Ni2RuSn in Fm-3m, cubic
functional: DFT-PBE
cell volume V (Z = 4): 221.8 Å³
volume per atom: 13.86 Å³

sodium metasilicate in Cmc2_1, orthorhombic
functional: DFT-PBEsol
cell volume V: 310.0 Å³
number of atoms in the cell: 24
volume per atom: 12.91 Å³

FGaH2 in P4/mmm, tetragonal
functional: SCAN
cell volume V (4 atoms): 44.60 Å³

CaSe4V2 in C2/m, monoclinic
functional: DFT-PBEsol
cell volume V (Z = 2): 305.6 Å³
volume per atom: 21.83 Å³

Cl2O2Pb2Zn in C2/m, monoclinic
functional: BEEF-vdW
cell volume V (14 atoms): 304.4 Å³

HgLiRbSe2 in I-4m2, tetragonal
functional: DFT-r2SCAN
cell volume V: 271.9 Å³
number of formula units Z: 2

EuPd2Si2 in I4/mmm, tetragonal
functional: HSE06+D3
cell volume V: 170.9 Å³
number of formula units Z: 2

Ge2Si2TaTi in C2, monoclinic
functional: PET-OMAD-S (machine-learned potential)
cell volume V (12 atoms): 178.3 Å³

Al2GaIn2Sb5 in R3m, rhombohedral
functional: DFT (LDA)
cell volume V (hexagonal axes): 910.7 Å³
number of atoms in the cell: 30
volume per atom: 30.36 Å³

MgTe3Zn2 in Imm2, orthorhombic
functional: AM05
cell volume V: 360.6 Å³
number of formula units Z: 2
volume per atom: 30.05 Å³

Co3Mn in P4/mmm, tetragonal
functional: revPBE
cell volume V: 47.73 Å³
number of atoms in the cell: 4
volume per atom: 11.93 Å³

La2PtVO6 in P4/mmm
functional: MACE-MPA-0 (machine-learned potential)
cell volume V: 129.5 Å³
number of atoms in the cell: 10